Computed values

CsCl-type LaIn, temperature: 1400, phases: both | r²SCAN | melting enthalpy ΔHm at 1400 K from first-principles molecular dynamics: 35.8 kJ/mol | crystal-to-liquid volume change at 1400 K from ab initio molecular dynamics: 5.5 % | ρ_melt at T = 1400 K from ab initio MD: 6.09 g/cm3 | atom-averaged self-diffusivity in the molten state at 1400 K from first-principles molecular dynamics: 1.5 10⁻⁵ cm²/s | electronic density of states at the Fermi level of the liquid at 1400 K from ab initio molecular dynamics: 0.93 per eV and atom | AIMD crystal volume at 1400 K: 32.78 Å3/atom